When AlZn$_{16}$Zr$_{2}$ in No. 160 is calculated with DFT-r2SCAN, the 4d orbital population per Zr atom (occupied states) is 3.8, the zirconium 4d band centre (filled states only, Fermi level at zero) is -2.12 eV, the 3d orbital population per Zn atom (occupied states) is 10, the zinc 3d band centre (filled states only, Fermi level at zero) is -8.19 eV, the 3p orbital population per Al atom (occupied states) is 3.5 and the aluminum 3p band centre (filled states only, Fermi level at zero) is -4.12 eV.